DFT results

InGa5P6 (P3m1) by r2SCANh -> computed bandgap energy 1.8 eV